DFT results

crystal & symmetry & functional & S$_{vib}$(50 K) [J/(mol K)] & S$_{vib}$(100 K) [J/(mol K)] & S$_{vib}$(200 K) [J/(mol K)] & S$_{vib}$(298 K) [J/(mol K)] & S$_{vib}$(600 K) [J/(mol K)] & S$_{vib}$(1000 K) [J/(mol K)] \\
\hline
YMoN$_{3}$ & Ama2, #40 & r2SCAN & 7.0 & 25.0 & 64.0 & 97.0 & 170.0 & 230.0 \\